First-principles data

Calculations on DyRh3Si2 [P6/mmm, hexagonal] with r²SCAN yield a formation energy of -1.1 eV per atom.
With LAK, we obtain for Nb3CoNi2Si3 [P3m1, trigonal] (remark: doubtful: it includes the strain energy of another functional's geometry) a formation energy of -0.1 eV per atom.
Calculations on K2FeF6 [C2/m, monoclinic] with r2SCAN+U yield a formation energy of -2.7 eV per atom.
With r2SCAN+rVV10, we obtain for NiCr2Te2 [Ibam, orthorhombic] a formation energy of -0.2 eV per atom.
Calculations on Rb2NaIrBr6 [P-3m1] with r2SCAN+rVV10 yield a formation energy of -1.3 eV per atom.
Calculations on Ba7Al4Ge9 [Fmm2, orthorhombic] with r²SCAN yield a formation energy of -0.6 eV per atom.
With HSE06, we obtain for Ta2Co [I4/mcm] (remark: doubtful: it includes the strain energy of another functional's geometry) a formation energy of -0.1 eV per atom.
Calculations on Hf2Au2InGa [R3m] (1 + 1 superlattice) with r²SCAN yield a formation energy of -0.5 eV per atom.
Calculations on RaS [Fm-3m] with r²SCAN yield a formation energy of -2.3 eV per atom.
With r²SCAN, we obtain for Nb2V3Al [P63/mmc] a formation energy of -0.2 eV per atom.
With r²SCAN, we obtain for K2B4O7 [P-1] a formation energy of -2.6 eV per atom. Experiment gives K2B4O7 (phase not stated) a formation enthalpy of -796.9 kcal/mol, or -2.658 eV/atom (polycrystal, 298 K, solution calorimetry).
With r2SCAN+U, we obtain for Mg2VO3 [Immm, orthorhombic] a formation energy of -2.7 eV per atom.
With LAK, we obtain for La3CuGeSe7 [P6_3, hexagonal] a formation energy of -1.6 eV per atom.
With SG4, we obtain for In4HgS3 [P2/c, monoclinic] (remark: doubtful: it includes the strain energy of another functional's geometry) a formation energy of -0.3 eV per atom.
With r²SCAN, we obtain for Ti17Ta3PtAu11C16 [Cm, monoclinic] a formation energy of -0.8 eV per atom.
Calculations on dithorium oxide phosphate (Th2O(PO4)2) [Cmce, orthorhombic] with r²SCAN yield a formation energy of -3.3 eV per atom.